{"formula": "high-temperature monoclinic BiPO4", "case": "vacancy on the Bi sublattice (V_{Bi}), under the most favorable growth conditions for the defect", "xc": "r2SCAN with HSE06 band edges", "formation energy in the +1 charge state with the Fermi level at the valence band maximum [eV]": 5.08, "formation energy in the 0 charge state with the Fermi level at the valence band maximum [eV]": 6.11, "formation energy in the -1 charge state with the Fermi level at the valence band maximum [eV]": 6.87, "formation energy in the -2 charge state with the Fermi level at the valence band maximum [eV]": 7.53, "formation energy in the -3 charge state with the Fermi level at the valence band maximum [eV]": 9.66}
{"formula": "B-Ta2O5", "case": "interstitial As (As_{i}), under the most favorable growth conditions for the defect", "xc": "r2SCAN with HSE06 band edges", "remark": "further charges may be stable", "formation energy in the +5 charge state with the Fermi level at the valence band maximum [eV]": -11.11, "formation energy in the +4 charge state with the Fermi level at the valence band maximum [eV]": -7.88, "formation energy in the +3 charge state with the Fermi level at the valence band maximum [eV]": -5.76, "formation energy in the +2 charge state with the Fermi level at the valence band maximum [eV]": -1.75, "formation energy in the +1 charge state with the Fermi level at the valence band maximum [eV]": 1.48, "formation energy in the 0 charge state with the Fermi level at the valence band maximum [eV]": 5.18}
{"formula": "double perovskite Ba2ScSbO6", "case": "Zr substitutional on Sc (Zr_{Sc}), under the most favorable growth conditions for the defect", "xc": "r2SCAN with HSE06 band edges", "formation energy in the +1 charge state with the Fermi level at the valence band maximum [eV]": -3.10}
{"formula": "La3ONS2", "sg": "C2/m, No. 12", "case": "Zr substitutional on La (Zr_{La}), 4i site at (0.39, 0, 0.05), under the growth conditions most favorable for the defect", "xc": "r2SCAN with HSE06 band edges", "remark": "further charges may be stable", "formation energy in the +1 charge state with the Fermi level at the valence band maximum [eV]": -0.98, "formation energy in the 0 charge state with the Fermi level at the valence band maximum [eV]": 1.90}
{"formula": "Li7TaO6", "sg": "R3, No. 146", "case": "Ta antisite on the Li site (Ta_{Li}), under growth conditions most conducive to the defect, on the 3a site at (0, 0, 0)", "xc": "r2SCAN with HSE06 band edges", "formation energy in the +4 charge state with the Fermi level at the valence band maximum [eV]": -11.01, "formation energy in the +3 charge state with the Fermi level at the valence band maximum [eV]": -7.72, "formation energy in the +2 charge state with the Fermi level at the valence band maximum [eV]": -4.08, "formation energy in the 0 charge state with the Fermi level at the valence band maximum [eV]": 4.89, "formation energy in the -1 charge state with the Fermi level at the valence band maximum [eV]": 9.92}
{"formula": "RhSbAs", "sg": "P21/c, No. 14", "case": "C substitutional on As (C_{As}), under the most favorable growth conditions for the defect", "xc": "r2SCAN with HSE06 band edges", "formation energy in the +1 charge state with the Fermi level at the valence band maximum [eV]": 3.60, "formation energy in the 0 charge state with the Fermi level at the valence band maximum [eV]": 3.98, "formation energy in the -1 charge state with the Fermi level at the valence band maximum [eV]": 4.00}
{"formula": "Li3Zn2SbO6", "sg": "C2/m", "case": "Al on Zn's site, in the growth that favours it most", "xc": "r2SCAN with HSE06 band edges", "remark": "further charges may be stable", "formation energy in the +1 charge state with the Fermi level at the valence band maximum [eV]": -2.31, "formation energy in the -1 charge state with the Fermi level at the valence band maximum [eV]": 6.48}
{"formula": "Y2Mo3O12", "sg": "P-421m, No. 113", "case": "O interstitial (O_{i}), under the most favorable growth conditions for the defect", "xc": "r2SCAN with HSE06 band edges", "formation energy in the +2 charge state with the Fermi level at the valence band maximum [eV]": 0.35, "formation energy in the +1 charge state with the Fermi level at the valence band maximum [eV]": 1.29, "formation energy in the 0 charge state with the Fermi level at the valence band maximum [eV]": 2.38, "formation energy in the -1 charge state with the Fermi level at the valence band maximum [eV]": 5.38, "formation energy in the -2 charge state with the Fermi level at the valence band maximum [eV]": 8.59}
{"formula": "ScGeSbO6", "sg": "P42nm, No. 102", "case": "Mg substitutional on Sc (Mg_{Sc}), under the most favorable growth conditions for the defect", "xc": "r2SCAN with HSE06 band edges", "remark": "further charges may be stable", "formation energy in the 0 charge state with the Fermi level at the valence band maximum [eV]": 1.56, "formation energy in the -1 charge state with the Fermi level at the valence band maximum [eV]": 2.38}
{"formula": "walstromite (BaCa2Si3O9)", "case": "Ca antisite on the Ba site (Ca_{Ba}), under the most favorable growth conditions for the defect", "xc": "r2SCAN with HSE06 band edges", "formation energy in the 0 charge state with the Fermi level at the valence band maximum [eV]": 0.33}
{"formula": "cuprite (Cu2O)", "case": "interstitial H (H_{i}), under the most favorable growth conditions for the defect", "xc": "r2SCAN with HSE06 band edges", "formation energy in the 0 charge state with the Fermi level at the valence band maximum [eV]": 1.72, "formation energy in the -1 charge state with the Fermi level at the valence band maximum [eV]": 3.42}
{"formula": "InGaO3 II", "case": "Cl substitutional on O (Cl_{O}), 4f site at (1/3, 2/3, 0.09), at the chemical potential limit minimizing the defect formation energy", "xc": "r2SCAN with HSE06 band edges", "remark": "further charges may be stable", "formation energy in the 0 charge state with the Fermi level at the valence band maximum [eV]": 2.40}